Simulation summary

formula & space group & case & functional & result \\
\hline
MoWFe2Ba4O12 & C2 & - & r2SCAN+U & average Bader charge of Ba 1.60 e; average Bader charge of Fe 1.52 e; average Bader charge of W 3.14 e; average Bader charge of Mo 2.85 e; average Bader charge of O -1.29 e \\
Sr3BN3 & P4/mmm & Sr vacancy (V_{Sr}), Wyck. 2h, x/a = 0.5, y/b = 0.5, z/c = 0.29, allowed chemical potentials that minimize the defect's E_f & r2SCAN with HSE06 band edges & ΔH_f (E_F = E_VBM + E_g/2) 2.03 eV \\